Calculated properties

Q: What does r²SCAN+rVV10 give for PoTe2 [P-3m1]?
A: The shear modulus G is 15 GPa and the Young's modulus is 38 GPa.

Q: What does r2SCAN give for Bi2PrO4Br [P4/mmm]?
A: The shear modulus G is 36.1 GPa, the Young's modulus is 92.1 GPa, the Poisson ratio is 0.28, the density is 7.94 g/cc, the K is 62.2 GPa and the elastic anisotropy (universal index) is 1.7.

Q: What does r2SCAN give for Sn3InRh [C2/m]?
A: The shear modulus G is 33.4 GPa, the Young's modulus is 87.6 GPa, the Poisson ratio is 0.31, the density is 8.07 g/cc, the K is 77.9 GPa and the elastic anisotropy (universal index) is 0.50.

Q: What does r2SCAN give for half-Heusler zirconium nickel tin [F-43m]?
A: The shear modulus G is 81 GPa and the Young's modulus is 202 GPa.
As measured, it has a shear modulus of 85 GPa (half-Heusler, isotropic polycrystal, printed as c44, RUS) and a Young's modulus of 214 GPa (half-Heusler, polycrystal, PECS sintered, RUS).

Task: estimate the r2SCAN result for Ni4Ca3Ge4 [I-43m].
Answer: shear modulus G 44.0 GPa, Young's modulus 114 GPa, Poisson ratio 0.30, density 5.53 g/cc, K 95.7 GPa and elastic anisotropy (universal index) 0.03

Task: estimate the r2SCAN result for Pd5InSi [P4/mmm].
Answer: shear modulus G 58.5 GPa, Young's modulus 157 GPa, Poisson ratio 0.34, density 10.2 g/cc, K 168 GPa and elastic anisotropy (universal index) 0.50

Q: What does r²SCAN+rVV10 give for Sr3PBr3 [I4132]?
A: The shear modulus G is 15 GPa and the Young's modulus is 36 GPa.

Task: estimate the r2SCAN result for β-divanadium nitride.
Answer: shear modulus G 151 GPa, Young's modulus 385 GPa, Poisson ratio 0.28, density 6.21 g/cc, K 287 GPa and elastic anisotropy (universal index) 0.13
Experimentally, V2N (P-31m) has a density of 5.99 g/cm³ (specific gravity).

Q: What does r2SCAN give for Ga5Zn3La2 [P-4m2]?
A: The shear modulus G is 41.7 GPa, the Young's modulus is 106 GPa, the Poisson ratio is 0.27, the density is 6.93 g/cc, the K is 76.9 GPa and the elastic anisotropy (universal index) is 0.32.

Q: What does r2SCAN give for Lu2O4 [P2_1/c]?
A: The shear modulus G is 75 GPa and the Young's modulus is 196 GPa.

Q: What does r2SCAN give for kesterite ZnAg2SiS4?
A: The shear modulus G is 19 GPa and the Young's modulus is 53 GPa.

Q: What does r2SCAN give for Ti2Hf3N6 [C2/m]?
A: The shear modulus G is 160 GPa and the Young's modulus is 389 GPa.

Task: estimate the r2SCAN result for Sr2Li3C6O6N6F [P6_3/m].
Answer: shear modulus G 32.0 GPa, Young's modulus 83.5 GPa, Poisson ratio 0.30, density 3.14 g/cc, K 68.7 GPa and elastic anisotropy (universal index) 3.0

Q: What does r2SCAN give for Y3Zn2Al [P4/mmm]?
A: The shear modulus G is 39.9 GPa, the Young's modulus is 99.6 GPa, the Poisson ratio is 0.25, the density is 5.13 g/cc, the K is 66.2 GPa and the elastic anisotropy (universal index) is 1.3.

Q: What does r2SCAN give for Hf2NbPd [P4/mmm]?
A: The shear modulus G is 40.3 GPa, the Young's modulus is 111 GPa, the Poisson ratio is 0.37, the density is 12.3 g/cc, the K is 147 GPa and the elastic anisotropy (universal index) is 3.6.

Task: estimate the r2SCAN result for AlSi3C3N [R3m].
Answer: shear modulus G 177 GPa and Young's modulus 419 GPa